With r²SCAN with spin–orbit coupling, we obtain for BiTeSe (space group C2/m) a valence spin splitting of 0.00 meV, a valence spin splitting coefficient α of 0.00 eV Å, a conduction spin splitting of 0.00 meV and a conduction spin splitting coefficient α of 0.00 eV Å.
With r2SCAN meta-GGA, we obtain for AgSnTlS₃ (space group Cmcm) (-1.6% biaxial strain in the (001) plane) a volume of 23 Å³ per atom.
With r²SCAN+rVV10, we obtain for K₂TlInSe₄ (space group I4̄) a mean Bader charge (K) of 0.83 e, a mean Bader charge (Tl) of 0.75 e, a mean Bader charge (In) of 1.13 e and a mean Bader charge (Se) of -0.88 e.
With r2SCAN meta-GGA, we obtain for α-zinc pyrovanadate an electron Frohlich coupling of 3.89, an electron polaron binding of 279 meV, a hole Frohlich coupling of 3.33, a hole polaron binding of 239 meV and a mean longitudinal polar phonon of 69 meV.
With HSE06 hybrid DFT, we obtain for SrLaAg₂Sb₂ (space group P3̄m1) (on the lattice of SrLaPd2Sb2) a lowest optical phonon at the zone centre (negative if imaginary) of 54.01 cm⁻¹.
With r2SCAN meta-GGA, we obtain for PtNi₃O₆ (space group R3) (remark: not the ground state) a hole mass (harmonic mean over directions) of 0.912 m_e and a largest spin moment on one atom of 1.572 μB.
With r²SCAN+rVV10, we obtain for NaTlPb₂I₆ (space group R3) a field gradient Vzz (Na) of 0.06 ×10²¹ V/m², a field gradient's asymmetry (Na) of 0.00, a quadrupole coupling size (Na) of 0.152 MHz, a highest NQR line (Na) of 0.076 MHz, a field gradient Vzz (Tl) of 3.06 ×10²¹ V/m² and a field gradient's asymmetry (Tl) of 0.00.
Calculations on Y₄PtTe₂Se (space group P2/m) with r²SCAN+rVV10 yield an elastic constant (C46) of 16.4 GPa.
With r2SCAN meta-GGA, we obtain for Pd₅In₂ (space group Pnma) a nearest neighbours (Pd–In) of 2.69 Å and a nearest neighbours (Pd–Pd) of 2.79 Å.
Calculations on Pd₈GaBi₂ (space group C2/m) with r2SCAN meta-GGA yield a resistivity times mean free path along worst axis of 18.6 ×10⁻¹⁶ Ω m².
Calculations on Ag₂BiS₃ (space group P1̄) with r2SCAN meta-GGA yield a band centre from the Fermi level (filled shells, S 3p) of -3.04 eV.
With r²SCAN+rVV10, we obtain for C₃H₅N₇O₅ (space group P2₁) an energy above hull of 502 meV/atom, a cohesive energy of 4.34 eV/atom and a density of 1.93 g/cm³.
Calculations on Ba₂LaPt₄Sn₃ (space group P4̄m2) with r2SCAN meta-GGA yield a reflectance (450 nm) of 35 %, a reflectance (550 nm) of 42 %, a reflectance (633 nm) of 53 % and a reflectance (650 nm) of 54 %.
With r2SCAN meta-GGA, we obtain for neodymium monosilicate (Nd₂SiO₅) (space group P2₁/c) (at 300 K) a frequency below which heat is carried in 100 nm grains (50%) of 64 cm-1 and a frequency below which heat is carried in 100 nm grains (90%) of 209 cm-1.
Calculations on interstitial Na in diamond-cubic Ge (space group Fd-3m) (in the growth that favours it most) with r²SCAN with HSE06 band edges yield a formation energy with Fermi level at valence band top (charge +1) of 1.10 eV and a formation energy with Fermi level at valence band top (charge 0) of 1.86 eV.
Calculations on ordered Ga₀.₈Al₀.₂Sb (space group Imm2) with r²SCAN+rVV10 yield a density of 5.31 g/cm³, an energy above competing phases of 1 meV/atom and a cohesive energy of 3.20 eV/atom.
Calculations on NH₄MoO₃(IO₃) (space group Pna2₁) with r²SCAN+U yield a quadrupole coupling size (Mo) of 4.28 MHz, a highest NQR line (Mo) of 1.23 MHz, a field gradient Vzz (I) of -54.1 ×10²¹ V/m², a field gradient's asymmetry (I) of 0.08, a quadrupole coupling size (I) of 901 MHz and a highest NQR line (I) of 270 MHz.
Calculations on TaIr5 (space group C2/m) with DFT (PBEsol) yield a volume of 15 Å³ per atom.
Calculations on La6CoIn2Ga (space group R-3) with r2SCAN meta-GGA yield a largest spin moment within a sphere of 1.58 μB.
With HSE06 hybrid DFT, we obtain for BaCuAs (space group P6̄m2) (on the lattice of BaPdAs) a computed smallest direct gap of 0.954 eV.
With r²SCAN+rVV10, we obtain for C₄H₆BCrF₅N₂ (space group C2/c) an energy above hull of 231 meV/atom, a cohesive energy of 4.76 eV/atom and a density of 1.96 g/cm³.
With r2SCAN meta-GGA, we obtain for the (103) face of Be₂Si₂C₃ (space group I4̄m2) (remark: may be polar) a surface energy of 2.8 J/m².
With mBEEF, we obtain for DyAgPb (space group P6₃mc) a net magnetic moment of 1.6 μB per atom.
Calculations on negative charge carriers (e⁻) in LiSmCu₂P₂ (space group P3̄m1) with HSE06 hybrid DFT yield a highest power factor over relaxation time (300 K) of 2.2 ×10¹⁰ W/(m K² s), a highest power factor over relaxation time (600 K) of 7.8 ×10¹⁰ W/(m K² s) and a highest power factor over relaxation time (900 K) of 16 ×10¹⁰ W/(m K² s).